Simulation summary

compound & symmetry & system & functional & result & experimental value \\
\hline
VMnAl & I4mm & - & WC & density of electronic states g(E) within roughly 0.2 eV on either side of the Fermi level 0.945 states/eV per atom; ⟨vF⟩ 2.243 10⁵ m/s & - \\
NbMoS4 & - & 2D sheet, +4% in-plane biaxial strain & r²SCAN & density of electronic states g(E) within roughly 0.2 eV on either side of the Fermi level 0.382 states/eV per atom; strain energy per atom 45.25 meV atom⁻¹; mean normal membrane stress (tension positive) 5.567 N/m & - \\
YPt2B2C & I4/mmm & uniaxial strain ε = +1% along [001] & r²SCAN & density of electronic states g(E) within roughly 0.2 eV on either side of the Fermi level 0.344 states/eV per atom; strain energy per atom 1.260 meV atom⁻¹; applied uniaxial stress (σ > 0 for tension) 3.169 GPa & - \\
L12 Pt3In & - & (111) plane strained biaxially by +1.6% & LDA & density of electronic states g(E) within roughly 0.2 eV on either side of the Fermi level 0.731 states/eV per atom; ⟨vF⟩ 4.019 10⁵ m/s; strain energy per atom 8.357 meV atom⁻¹; avg. in-plane stress (+ = tension) 5.336 GPa & - \\
ZnRh2In & Fm-3m & same cell size and shape as FeRh2In & LDA & density of electronic states g(E) within roughly 0.2 eV on either side of the Fermi level 0.306 states/eV per atom; ⟨vF⟩ 6.938 10⁵ m/s & - \\
full-Heusler Co2MnGa & - & - & WC & density of electronic states g(E) within roughly 0.2 eV on either side of the Fermi level 0.551 states/eV per atom; ⟨vF⟩ 1.913 10⁵ m/s; spin polarization around the Fermi energy 76.88 %; largest local magnetic moment (spin contribution) 2.597 μB & ordered moment = 3 μB (L21, for Mn) \\
Rh2Ga2Ge & P-3m1 & - & r²SCAN & density of electronic states g(E) within roughly 0.2 eV on either side of the Fermi level 0.463 states/eV per atom; ħω_p (directional average) 5.782 eV; basal-plane Drude plasma energy ħω_p 6.216 eV; intraband plasma frequency ωp (E ∥ c) 4.798 eV; orientation-averaged ρλ product 10.13 10⁻¹⁶ Ω m²; ρ0λ within the basal plane 8.925 10⁻¹⁶ Ω m² & - \\
HfMnCoPt & Pmmm & +1% equibiaxial strain in (001), other strain components zero & GGA-PBEsol & density of electronic states g(E) within roughly 0.2 eV on either side of the Fermi level 0.612 states/eV per atom; ⟨vF⟩ 3.589 10⁵ m/s; spin polarization around the Fermi energy -68.92 %; largest local magnetic moment (spin contribution) 3.186 μB; strain energy per atom 3.798 meV atom⁻¹; avg. in-plane stress (+ = tension) 4.185 GPa & - \\